DFT results

At the r2SCAN meta-GGA level, tetragonal HfCuAs2 (P4/nmm, #129) shows an ε_2^inter(3 eV) of 14 and an ε_2^inter(5 eV) of 10.
According to r2SCAN meta-GGA, YV2B6 (P6/mmm) has an ε_2^inter(3 eV) of 13 and an ε_2^inter(5 eV) of 8.5.
According to r2SCAN meta-GGA, Sc3Ag2Al7 (R-3m) has an ε_2^inter(3 eV) of 17 and an ε_2^inter(5 eV) of 8.6.
At the r2SCAN meta-GGA level, tetragonal Sr2MgAu4In3 (P-4m2, #115) shows an ε_2^inter(3 eV) of 5.5 and an ε_2^inter(5 eV) of 5.2.